1. C (Fd-3m): r²SCAN mass per unit volume 3.54 g/cc, formation energy ΔE$_{cp}$ relative to the most competing phases 113 meV atom⁻¹, atomization energy per atom 7.50 eV atom⁻¹; vs expt.: density 3.52 g/cm³ (diamond, natural), cohesive energy 713 kJ/mol, or 7.39 eV per atom (diamond, enthalpy of atomization)
2. SnBa$_{2}$O$_{3}$ (P6$_{3}$/mcm, No. 193): r²SCAN mass per unit volume 6.01 g/cc, formation energy ΔE$_{cp}$ relative to the most competing phases 273 meV atom⁻¹, atomization energy per atom 4.82 eV atom⁻¹
3. Mn$_{5}$Cu$_{2}$NdO$_{12}$ (Immm, No. 71): r²SCAN mass per unit volume 6.24 g/cc, formation energy ΔE$_{cp}$ relative to the most competing phases 13 meV atom⁻¹, N(E$_{F}$) 0.20 per eV per atom
4. Cd$_{31}$SiSe$_{24}$S$_{8}$ (Cm, No. 8): HSEsol mass per unit volume 5.43 g/cc
5. tetragonal silver indium sulfide: r2SCAN+rVV10 mass per unit volume 4.91 g/cc, formation energy ΔE$_{cp}$ relative to the most competing phases -10 meV atom⁻¹, atomization energy per atom 3.55 eV atom⁻¹; vs expt.: density 5 g/cm³ (chalcopyrite, low-temperature form)
6. a-Al-Hf-Zr-Ti-O (cation ratio Al:Hf:Zr:Ti = 52:24:16:8): r2SCAN+rVV10 (remark: a learned potential made the glass) mass density ρ$_{m}$ 5.332 g/cc, elastic modulus 141.928 GPa, cation coordination number (mean) 5.353, average bond length 1.966 Å, formation energy per atom -3.413 eV atom⁻¹
7. amorphous arsenic-selenium (32 at.% As and 68 at.% Se): r2SCAN+rVV10 (remark: a learned potential made the glass) dens. 4.35 g/cc
8. Nb$_{2}$OTe$_{2}$ (P2$_{1}$/m, No. 11): r2SCAN+rVV10 mass per unit volume 7.00 g/cc, formation energy ΔE$_{cp}$ relative to the most competing phases 91 meV atom⁻¹, atomization energy per atom 5.43 eV atom⁻¹, N(E$_{F}$) 0.32 per eV per atom